compound, symmetry, case, method, energy relative to the unstrained cell [meV/atom], "mean in-plane stress, positive in tension [GPa]"
Mg2SnS4, I-42m, +2.4% biaxial strain in the (100) plane, LDA, 2.702, 0.716